Calculated properties

When β-manganese selenide is calculated with AM05 (remark: not the ground state), the net magnetisation per formula unit is 4.93 μB.

When Sn6MgGe7Te14 (space group R3) is calculated with r2SCAN+rVV10, the net moment per formula unit is 0.00 μB.

When Li2PtMnF7 (space group Imma) is calculated with r²SCAN (remark: another spin order may be lower), the total magnetic moment per formula unit is 4.75 μB.

When the magnesium zinc oxide Mg3ZnO4 (space group Cm) is calculated with r²SCAN, the magnetic moment is 0.00 μB/formula unit.

We ran r²SCAN on intermetallic MoZnAl2 (space group I4/mmm) and found that its magnetic moment per formula unit is 0.00 μB.

When Sr3TeO6 (space group R-3) is calculated with r²SCAN, the magnetic moment is 0.00 μB per formula unit.

When intermetallic VFe2NiPt2 (space group I4mm) is calculated with PBEsol (remark: another spin order may be lower), the net moment is 6.12 μB/formula unit.

We ran r2SCAN+U on the zinc manganese oxide Zn4MnO5 (space group R3m) and found that its magnetic moment is 0.00 μB/formula unit.

When tetragonal strontium nickel tungstate is calculated with r2SCAN+U, the net moment is 0.00 μB/formula unit.

When HgAl2O4 (space group Fd-3m) is calculated with r²SCAN, the total magnetic moment is 0.00 μB per formula unit.

We ran r²SCAN on the americium tantalum oxide Am3TaO6 (space group P2_1/c) and found that its net magnetic moment is 20.0 μB/formula unit.

We ran r²SCAN on the protactinium palladium gallium antimonide PaPdGa4Sb (space group P4/mmm) (remark: the magnetic order is undecided) and found that its net moment is 0.00 μB/formula unit.